Calculated properties

Calculations on IrCa4O6 in R-3c with DFT (r2SCAN) yield a compliances at 0 K (S11 + S12) of 4.90 1/TPa, a compliances at 0 K (S13) of -1.50 1/TPa and a compliances at 0 K (S33) of 4.80 1/TPa.